Q: What does r²SCAN+D3(BJ) give for XeC₂O₄F₂ in #12?
A: The volume per atom is 17.2 Å3/atom.

Q: What does r²SCAN + spin-orbit coupling give for hole carriers in CuScHfSe₄ in #74 (remark: The undoped crystal's own electrons and holes change the coefficient by 10 μV/K or more up to 10¹⁹ per cm³ at 300 K, up to 10²⁰ at 600 K and up to 10²⁰ at 900 K, and the second set's often at heavier doping and lower temperature too. Those values, of which some even have their sign reversed, hang on the gap, and on giving electrons and holes the same relaxation time. r2SCAN usually makes a gap too narrow. HSE06 gives these bands a gap of 0.47 eV)?
A: The absolute Seebeck coefficient S(T = 600 K) at doping level N = 1e+18 cm⁻³ is -1 μV K⁻¹, the absolute Seebeck coefficient S(T = 600 K) at doping level N = 1e+19 cm⁻³ is 40 μV K⁻¹, the absolute Seebeck coefficient S(T = 600 K) at doping level N = 1e+20 cm⁻³ is 158 μV K⁻¹ and the absolute Seebeck coefficient S(T = 600 K) at doping level N = 1e+21 cm⁻³ is 78 μV K⁻¹.

Task: estimate the r²SCAN result for the (001) surface of Cs2CaF4 in I4/mmm (7.4 Å film).
Answer: specific surface energy 0.16 J/m^2

Q: What does r²SCAN give for CaLa2Au3 in Cmmm?
A: The resistivity × MFP, worst axis is 18.1 ×10⁻¹⁶ Ω m².